compound; space group; functional; result
Ti2NbN2; I4/mmm; r2SCAN meta-GGA; "unit cell volume (10 atoms) 114.6 Å³; volume per atom 11.46 Å³"
Bi3Ge; Cm; DFT (PBE); "volume of the conventional unit cell (8 atoms) 259.6 Å³; volume per atom 32.45 Å³"
Cu2Au7; P-62m; r2SCAN meta-GGA; "cell volume V 147.9 Å³; number of atoms in the cell 9; volume per atom 16.43 Å³"
half-Heusler TiPtSn; F-43m; r²SCANh; "unit cell volume 234.8 Å³; number of formula units Z 4"
MgIn3; R-3m; DFT (PBE); "unit cell volume (hexagonal axes) 920.9 Å³; number of atoms in the cell 36; volume per atom 25.58 Å³"
PtTe2; C2/m; r²SCAN+D3(BJ); "volume of the conventional unit cell 161.6 Å³; number of atoms in the cell 6; volume per atom 26.94 Å³"
HfWCN; R3m; DFT (PBEsol); volume of the conventional unit cell (hexagonal axes, 12 atoms) 130.7 Å³
Pb2Bi2Po2S3; P-3m1; optB86b-vdW; volume of the conventional unit cell (Z = 1) 269.9 Å³
hexagonal Co2Ge; -; r2SCAN meta-GGA; unit cell volume (6 atoms) 69.06 Å³
Mg2Hg4S3Se3; P3m1; DFT (PBEsol); "unit cell volume (12 atoms) 316.2 Å³; volume per atom 26.35 Å³"
tetragonal WSi2; -; DFT (PBE); "volume of the conventional unit cell 82.03 Å³; number of formula units Z 2"
2H-SiC; P63mc; DFT (PBEsol); volume of the conventional unit cell (4 atoms) 41.43 Å³